Simulation summary

According to r2SCAN meta-GGA, a random mixed crystal of BAs0.892P0.108 (F-43m) has an enthalpy of mixing of 4.2 meV atom⁻¹, a solid-solution interaction parameter W of 0.088 eV per shared site, a ρ_calc of 5.00 g/cm3 and a relative volume of mixing ΔV_mix/V_Vegard of 0.0 %.
At the r2SCAN meta-GGA level, AgAlSn (F-43m) (constrained to the PtAlSn lattice) shows a mean nearest-neighbour distance of 2.670 Å and a mean bond length between the Ag site and its 8 nearest neighbours of 2.670 Å.